CoAgCu4 in R-3m was studied in MACE-MPA-0 (machine-learned potential) (remark: doubtful: it relaxed to a cell whose proportions differ from the given one's by over 8%), where its volume of the conventional unit cell (hexagonal axes) equals 279.9 Å³, its number of atoms in the cell equals 18 and its volume per atom equals 15.55 Å³. Within r2SCAN, Mn2NiCu in I4/mmm is found to have a unit cell volume (Z = 2) of 98.08 Å³. rhombohedral VMnH₄ in R3̄m, #166 was studied in r2SCAN, where its unit cell volume (hexagonal axes) equals 122.2 Å³ and its number of formula units Z equals 3. Within r2SCAN, cubic BaSrCaMoO₆ in F4̄3m, #216 is found to have a unit cell volume (40 atoms) of 576.4 Å³. Within r2SCAN, La6ZnSi2 in Immm is found to have a unit cell volume (36 atoms) of 1094 Å³. tetragonal HfRhPtSi in I4̄m2, #119 was studied in vdW-DF3-opt1, where its unit cell volume (8 atoms) equals 122.3 Å³. Within r2SCAN, MgCd4Te5 in I-4m2 is found to have a cell volume of 699.8 Å³ and a number of formula units Z of 2. Within PBEsol, tetragonal Mg₂HfIr₂Au in P4/mmm, #123 is found to have a cell volume V of 98.28 Å³ and a number of atoms in the cell of 6. Within PET-OMat-S (machine-learned potential), tetragonal Au₂ZnSiSe₄ in I4̄, #82 is found to have a unit cell volume (16 atoms) of 394.0 Å³. Within PBEsol, monoclinic Mg₂La₃C in P2/m, #10 is found to have a cell volume (6 atoms) of 161.8 Å³ and a volume per atom of 26.97 Å³. Mg2ZrTiO6 in Pmm2 was studied in MACE-MPA-0+D3(BJ) (machine-learned potential), where its unit cell volume equals 137.2 Å³, its number of atoms in the cell equals 10 and its volume per atom equals 13.72 Å³. tetragonal CSi₇ in P4̄m2, #115 was studied in r2SCAN, where its unit-cell volume equals 138.8 Å³, its number of formula units Z equals 1 and its volume per atom equals 17.36 Å³.